Simulation summary

Zn2GeSiSb4 in I-4, #82 | r2SCAN+rVV10 | total magnetic moment: 0.00 μB per formula unit
Lu-Pt-In compound LuPtIn in P-62m, #189 | r2SCAN meta-GGA | magnetic moment: 0.00 μB per formula unit
CuBe2CoO4 in I-4 | r2SCAN+U | magnetic moment: 0.00 μB/formula unit
SrNiCuAs2 (strontium nickel copper arsenide) in I-4m2, #119 | r2SCAN meta-GGA | magnetic moment per formula unit: 0.00 μB
Zr-Nb-Zn compound Zr3Nb2Zn in P4mm, #99 | r2SCAN meta-GGA | magnetic moment per formula unit: 0.00 μB
Sc3GaO6 in Ia-3 | r2SCAN meta-GGA | magnetic moment: 0.00 μB/formula unit
Mn16O31F in Fmm2, #42 | r2SCAN+U (remark: the magnetic order is undecided) | magnetic moment: 0.50 μB/formula unit
B2 PdMn in Pm-3m, #221 | DFT (PBEsol) (remark: not the ground state) | net magnetic moment: 4.47 μB per formula unit
C2H3N2S2 in P1, #1 | r2SCAN+D3 | magnetic moment: 0.00 μB per formula unit
Y10Al3Sb3 (yttrium aluminum antimonide) in P-62m, #189 | r2SCAN meta-GGA | total spin moment per formula unit: 0.89 μB
K4SrPu3O12 (potassium strontium plutonium oxide) in R-3, #148 | r2SCAN+U | total magnetic moment: 6.0 μB per formula unit
Al2S3 (aluminum sulfide) in Cc, #9 | r2SCAN meta-GGA | net moment: 0.00 μB/formula unit
Gd2TiO5 (gadolinium titanium oxide) in Pnma, #62 | r2SCAN meta-GGA (remark: the magnetic order is undecided) | total magnetic moment per formula unit: 0.00 μB
Ti-Mn-Sn compound TiMn5Sn2 in Amm2, #38 | DFT (PBE) (remark: doubtful; another spin order may be lower) | total spin moment: 9.24 μB per formula unit
Ir4Ge5 (iridium germanide) in P-4c2, #116 | r2SCAN meta-GGA | net moment: 0.00 μB/formula unit
Na2Ti2Sb2O in I4/mmm, #139 | r2SCAN0 | net magnetic moment: 2.00 μB/formula unit
HfTi5N5 (hafnium titanium nitride) in Cm, #8 | r2SCAN meta-GGA | net magnetic moment: 0.00 μB per formula unit
YHfF7 (yttrium hafnium fluoride) in P21, #4 | r2SCAN meta-GGA | magnetic moment per formula unit: 0.00 μB
Pd5Be4P in P4/mmm | DFT (PBEsol) | magnetic moment: 0.00 μB per formula unit
CrMoFe in Cmmm | r2SCAN+SOC (remark: doubtful; another spin order may be lower) | net magnetic moment: 1.87 μB per formula unit
Y2ZnS4 (yttrium zinc sulfide) in Pnma, #62 | r2SCAN+rVV10 | magnetic moment: 0.00 μB per formula unit
BiCuF8 (bismuth copper fluoride) in P-1, #2 | HSE06+D3 | magnetic moment: 0.00 μB/formula unit
NiPd2Te4 (nickel palladium telluride) in C2/m, #12 | r2SCAN meta-GGA | total magnetization: 0.00 μB per formula unit
IrTeF7 in C2, #5 | r2SCAN+rVV10 | magnetic moment: 0.00 μB/formula unit